Calculated properties

Formula, Space group, Case, Functional, Remark, Result
CaO2, Pna21, -, r2SCAN, -, Raman shift Δν̃ of the most intense peak 888 1/cm; strongest Raman peak area as % of total spectral area 32; scattering efficiency of the strongest Raman line 230 ×10⁻⁹ per cm per sr; total Raman scattering efficiency 710 ×10⁻⁹ per cm per sr; isotropic average of the electronic dielectric tensor 3.21
AgAuAs2Te2, P-1, -, HSE06, -, theoretical direct band gap 0.56 eV
rhombohedral KCuAl2Cl8, "R-3, No. 148", -, r²SCAN+rVV10, -, effective hole mass parallel to the ab plane 30 m_0
Ta3TeBr4Cl3, P3m1, -, r²SCAN+rVV10, -, distance to the convex hull 1 meV per atom; cohesive energy Ec 4.58 eV per atom; mass density 6.32 g/cc; formation energy with SOC -1.171 eV per atom
orthorhombic lithium selenogallate (LiGaSe2), "Pna21, No. 33", -, r2SCAN, -, "B/G 1.99; longitudinal elastic wave velocity (vl) 3.94 km s⁻¹; shear sound velocity 2.16 km s⁻¹; Debye sound velocity vD 2.41 km s⁻¹; Debye temperature θD 251 K; κL,min 0.56 W/mK"
trigonal Ge3TeSe2, "P3m1, No. 156", -, HSE06 + SOC, -, intrinsic S at T = 300 K (DOS scattering model) -471 μV/K; intrinsic S at T = 600 K (DOS scattering model) -268 μV/K; intrinsic S at T = 900 K (DOS scattering model) -181 μV/K
rhombohedral PbTl2Se2O8, "R-3m, No. 166", -, PBEsol, -, orientationally averaged effective hole mass (harmonic average) 2.554 m_0; G_VRH 9.15 GPa; Young's modulus (Voigt–Reuss–Hill average) 25.30 GPa; c11 50.92 GPa; c12 39.19 GPa
"cubic SrO (100) on top of rhombohedral Cs2O (10-14), coincidence cell 3", -, -, r²SCAN+rVV10, -, work of separation 0.471 J m⁻²; shortest film–substrate distance 2.53 Å; dipole potential step across the interface 1.45 eV
monoclinic CaMg4S5, "C2/m, No. 12", T = 600 K, r2SCAN, -, "κL ∥ a (within one 100 nm grain) 2.5 W/mK; grain-interior phonon thermal conductivity parallel to b at 100 nm grain size 2.9 W/mK; single-grain lattice thermal conductivity κl (c axis, 100 nm grain) 2.5 W/mK"
BiCuOSe, P4/nmm, -, PBE, -, theoretical direct band gap 0.30 eV
Sc3Sb2Te, P63/mmc, -, r2SCAN, -, plasma energy ħω_p 2.7 eV; root mean square electron velocity on the Fermi surface 0.46 ×10⁶ m/s; electronic density of states N(EF) for both spin directions 0.35 per eV per atom; Eliashberg coupling constant λ 0.15; transport electron-phonon coupling constant 0.18; median phonon energy weighted by α_tr²F(ω)/ω 23 meV
RbAgNpSe3, Cmcm, -, r²SCAN+rVV10, -, E_f -1.32 eV per atom
tetragonal YHf2Pd9, "P4/mmm, No. 123", -, r2SCAN, -, "CIE L* 82; CIE a* -1; yellowness (b*) -3; CIE 1976 a,b chroma 3"
tetragonal TaPd7, "I4/mmm, No. 139", "(110) biaxial strain, ε = +3%", PBEsol, -, density of electronic states g(E) within roughly 0.2 eV on either side of the Fermi level 0.504 states/eV per atom; strain energy per atom 29.33 meV per atom; avg. in-plane stress (+ = tension) 10.32 GPa
triclinic CaAl2Ga2O7, "P-1, No. 2", -, SCAN+rVV10, doubtful: it includes the strain energy of another functional's geometry, CaGa4O7–CaAl4O7 mixing energy (C2/c endmembers as reference) 3.177 meV per atom
orthorhombic BaSrMgP2, "Cmc21, No. 36", -, HSE06 + SOC, -, intrinsic carrier density at 900 K 1.3e+15 cm^-3
Ta4AlC3 MAX phase, -, -, r2SCAN, -, mass of Ni taken up in step 1 relative to initial sample mass 3.0 %
monolayer ZrNCl on graphite, -, -, r²SCAN+rVV10, -, ideal work of separation (unrelaxed) 0.289 J m⁻²; vertical distance between the monolayer and the surface 3.323 Å; WF of the contact 4.319 eV; E_vac(with sheet) − E_vac(without sheet) 0.464 eV
monoclinic La8CoRhPt2, "P2/m, No. 10", -, r2SCAN, -, average volume per atom 32.4 A^3/atom
Al2Te3, Cc, -, r²SCAN and r²SCAN+rVV10, -, optical permittivity ε_opt 7.29; lattice contribution to the permittivity ε_latt 2.36; refractive index 2.70; optical anisotropy Δn 0.052; electronic zero-frequency reflectivity R(0) 0.211; optical polarizability 25.6 Å³ per formula unit
triclinic RuPoBr6, "P-1, No. 2", -, r²SCAN+rVV10, -, average volume per atom 31.7 A^3/atom
amorphous 67.5SiO2–22.7B2O3–9.8CaO (mol%), -, -, r2SCAN, a learned potential made the glass, total dielectric constant (electronic + ionic) 4.54
orthorhombic AgAu6Sb, "Fmmm, No. 69", -, r2SCAN, -, optical reflectivity R at 450 nm 61 %; optical reflectivity R at 550 nm 67 %; optical reflectivity R at 633 nm 71 %; optical reflectivity R at 650 nm 71 %
tetragonal CuInGeSe4, "I-4, No. 82", "In_{Ge}, growth conditions giving the lowest defect formation energy", r²SCAN+rVV10 with HSE06 band edges, -, defect formation energy at mid-gap 0.19 eV